We ran r²SCAN on Y₃PtN (Cmcm) and found that its number of electrons outside the atoms per formula unit is 0.05.